DFT results

- chromia (space group #167), transition: Néel: r2SCAN fit to orders, mean field mean-field Néel temperature T_N from energy mapping 404 K